In2SiO5 [#58]; r²SCANh; net moment: 0.00 μB per formula unit
Ba24FeZr5O36 [#1]; DFT-r2SCAN (remark: the magnetic order is undecided); net moment: 4.00 μB per formula unit
AcAlI [P-3m1]; rev-vdW-DF2; net moment: 0.00 μB per formula unit
Ruddlesden-Popper caesium tetrachlorocadmate; r²SCAN+rVV10; net moment: 0.00 μB per formula unit
Na3VO4 (trisodium orthovanadate) [#31]; r²SCAN+rVV10; net moment: 0.00 μB per formula unit
InCoF6 [R-3]; DFT-PBEsol (remark: other calculations of this phase find no net moment); net moment: 4.0 μB per formula unit
Sc2TeSe2 [#12]; DFT-r2SCAN; net moment: 0.00 μB per formula unit
CdZn3S4 [#121]; DFT-r2SCAN; net moment: 0.00 μB per formula unit